Computed values

Calculations on tetragonal barium rhodium ruthenium oxide (Ba8Rh3RuO16) (space group I4/mmm) with DFT-r2SCAN yield an average Ba Bader charge of 1.55 e, an average Rh Bader charge of 1.52 e, an average Ru Bader charge of 2.00 e and an average O Bader charge of -1.18 e.
Calculations on monoclinic scandium hafnium titanium nitride (Sc2Hf3TiN6) (space group C2/m) with DFT-r2SCAN yield a R at λ = 450 nm of 13 %, a R at λ = 550 nm of 74 %, a R at λ = 633 nm of 82 % and a R at λ = 650 nm of 83 %.